Calculated properties

At the r2SCAN meta-GGA level, NiMnP (space group P-62m) shows a V/N of 11.8 A^3/atom.
According to r2SCAN meta-GGA, CuPt3Sr2Ge4 (space group P-4m2) has a ρλ figure of merit along the worst transport axis of 34.7 ×10⁻¹⁶ Ω m².
At the r2SCAN+rVV10 with HSE06 band edges level, Fm-3m Co2FeAl(100) on R-3m NaLuS2(10-14) (remark: this method failed a lab check: a barrier's change between two metals on one substrate) shows an n-type Schottky barrier of 0.77 eV and a p-type Schottky barrier of 2.48 eV.
At the r2SCAN+rVV10 level, C12H6MnN2O4 (space group C2/c) shows a theoretical hydrostatic deformation potential of the lowest direct gap (dE/d ln V) of 1.37 eV, a d ln μ/d ln V of the magnetic moment μ of 0.03 and a K of 9.8 GPa.
At the PBEsol + SOC level, α-Ta2C shows a plasma frequency of 2.5 eV, an rms Fermi velocity √⟨v_F²⟩ of 0.40 ×10⁶ m/s, a ħω_ln of 20 meV, an α²F(ω)/ω-weighted RMS phonon energy of 36 meV, a λ⟨ω²⟩ of 210 meV² and a median phonon energy weighted by α²F(ω)/ω of 18 meV.
According to r2SCAN meta-GGA, AgPtMgSc (space group F-43m) has an optical dielectric constant (real part, 633 nm) of -4.3 and an imaginary part of the dielectric function at 633 nm of 7.9.
According to r2SCAN meta-GGA, TaRe2Si (space group Fm-3m) has a shear modulus of 118 GPa and a Young's modulus E of 314 GPa.
At the r2SCAN meta-GGA level, Ni5Sc4Y (space group P4/mmm) shows a density of states at the Fermi energy of 0.58 per eV per atom.
At the r2SCAN+rVV10 level, BiPb2LiSe4 (space group P2/m) shows a d_NN(Li–Se) of 2.81 Å, a d_NN(Bi–Se) of 2.91 Å and a d_NN(Pb–Se) of 3.00 Å.
At the r2SCAN+rVV10 level, IrBrCl3 (space group Cc) shows a size of the spin moment per iridium atom with spin-orbit interaction included of 0.26 Bohr magnetons and a size of the spin moment per bromine atom with spin-orbit interaction included of 0.13 Bohr magnetons.
According to r2SCAN+rVV10, SnInSe (space group I4/mmm) has a theoretical E_g^SOC of 0.00 eV.
At the HSE06 hybrid DFT level, CuRu4Ti3 (space group Pmmm) (remark: doubtful: it includes the strain energy of another functional's geometry) shows a formation enthalpy of -0.64 eV atom⁻¹.